Simulation summary

amorphous Ga0.4O0.6, antimony-for-gallium substitution (Sb(Ga)), arithmetic mean over sites; HSE (remark: this method missed its lab check; a learned potential made the glass; only 3 of 6 sites gave a value); vertical level above valence band (charge -1 to 0): 3.03 eV; vertical level below conduction band (charge -1 to 0): 0.72 eV
C-type Y2O3, magnesium-for-yttrium substitution (Mg(Y)), Wyckoff 24d, x = 0.28, y = 0, z = 0.25; r2SCAN with HSE06 band edges (remark: further charges may be stable); zero phonon line (electron capture at charge 0): 4.32 eV; relaxation energy (electron capture at charge 0): 1.11 eV; mean phonon energy (electron capture at charge 0): 49 meV; lower bound on the Huang Rhys factor (electron capture at charge 0): 22.6; classical barrier to nonradiative capture (electron capture at charge 0): 2.32 eV; emission peak if radiative (electron capture at charge 0): 3.21 eV
CaPd2Al5 (space group Immm, No. 71); r²SCAN; electrons per atom (filled shells, Pd 4d): 9.4; band centre from the Fermi level (filled shells, Pd 4d): -4.23 eV; electrons per atom (filled shells, Al 3p): 2.3; band centre from the Fermi level (filled shells, Al 3p): -3.35 eV
C6H8N2 (space group P21/c), at 1.5 GPa; HSE06+D3(BJ); calculated band gap: 3.86 eV
CaLaIrO6 (space group P-31c); r²SCAN; elastic constant (C11): 193 GPa; elastic constant (C12): 108 GPa; elastic constant (C13): 86.2 GPa; elastic constant (C33): 108 GPa; elastic constant (C44): 53.5 GPa; elastic constant (C15): 11.1 GPa
HfNb3C2N2 (space group Cm, No. 8); r²SCAN; lattice constant a: 12.02 Å; lattice constant b: 3.086 Å; lattice constant c: 5.343 Å
CuSnBi (space group P-43m, No. 215); GGA-PBEsol (remark: without LO-TO splitting); top optical phonon: 145 cm-1
Cs3Tb2TmS6 (space group C2/m, No. 12); r2SCAN+rVV10 (remark: 4f levels left out); calculated band gap: 2.40 eV
Y2Ag15Zn2 (space group R-3m, No. 166); r²SCAN; mean Bader charge (Y): 1.79 e; mean Bader charge (Ag): -0.25 e; mean Bader charge (Zn): 0.12 e
Mn3Fe2RhAs3 (space group Amm2, No. 38); r2SCAN + spin-orbit coupling; orbital moments (spins along c, Rh): -0.010 μB
A-site-ordered perovskite ErCu3Fe4O12; r2SCAN+U; mean electron mass: 13.00 m_e
Ca2Ir2GeSi (space group P4mm); r²SCAN; plasma frequency: 3.65 eV; rms Fermi velocity: 4.57 ×10⁵ m/s; resistivity times mean free path: 17.5 ×10⁻¹⁶ Ω m²; lowest plasma frequency: 3.48 eV; highest plasma frequency: 3.74 eV; resistivity times mean free path along best axis: 16.6 ×10⁻¹⁶ Ω m²